Crystal  Symmetry  Functional  Remark  Result
triclinic AlCl6Rb  P1  vdW-DF3-opt1  -  cell volume V 240.6 Å³; number of atoms in the cell 8
Ag2MnGeTe4  I-4  r2SCAN  -  volume of the unit cell 501.4 Å³; number of atoms in the cell 16; volume per atom 31.34 Å³
LiAuS2  C2/c  SevenNet-l3i5 (machine-learned potential)  doubtful: it relaxed to a cell whose proportions differ from the given one's by over 8%  cell volume V (16 atoms) 301.2 Å³
rhombohedral Cd4S3Se2Sn  R3m  PET-OMAD-S (machine-learned potential)  -  conventional cell volume (hexagonal axes) 820.6 Å³; number of atoms in the cell 30